First-principles data

## Na4LiH5 (Immm), (1 0 5) facet
DFT-r2SCAN results
surface energy per unit area: 0.2 J m-2